Simulation summary

Formula & Space group & Theory & Result \\
\hline
Ra$_{2}$AcNbO$_{6}$ & C2/m & r2SCAN shifted to the HSE06 gap & refractive index n along [010] at λ = 589 nm 2.09; n(589 nm) at 15° from the a axis 2.09; refractive index (589 nm, 20° from c) 2.10 \\
Li$_{2}$CeBr$_{6}$ & P$\bar{3}$1m & r2SCAN+rVV10 & hole effective mass m$_{h}$* in the (001) plane 4.0 m_0; hole effective mass along c 2.0 m_0 \\
CaCuN & P4/mmm & r2SCAN & optical reflectivity R at 450 nm 27 %; optical reflectivity R at 550 nm 29 %; optical reflectivity R at 633 nm 31 %; optical reflectivity R at 650 nm 31 % \\
LaRhSb & Pnma & r2SCAN & interband part of Im ε(ω) at a photon energy of 3 eV 13; interband part of Im ε(ω) at a photon energy of 5 eV 8.7 \\